When ThCo2Ir3 (space group No. 191) is calculated with r²SCAN, the cell volume is 97.74 Å³ and the number of atoms in the cell is 6.
When KNbS2 (space group No. 194) is calculated with r2SCAN+rVV10, the unit cell volume is 159.4 Å³ and the number of formula units Z is 2.
We ran EAM (force field) on Fe2CoPt (space group No. 71) and found that its unit cell volume (8 atoms) is 92.23 Å³ and its volume per atom is 11.53 Å³.
When BaLa2TiO6 (space group R32) is calculated with LDA, the cell volume (hexagonal axes) is 504.4 Å³ and the number of formula units Z is 3.